DFT results

With GGA-PBEsol, we obtain for alumina (Al2O3) (R-3, no. 148) a bulk elastic modulus of 199 GPa. When Al2O3 (corundum, R-3c) is measured, the bulk modulus is 250 GPa.

With r²SCAN, we obtain for AgCu2GaS4 (I-42m, no. 121) a shear elastic modulus of 17.4 GPa, a Young's modulus of elasticity of 48.7 GPa, a Poisson's ratio of 0.40, a volumetric mass density of 4.67 g/cm^3, a B of 80.0 GPa and an A^U of 2.4.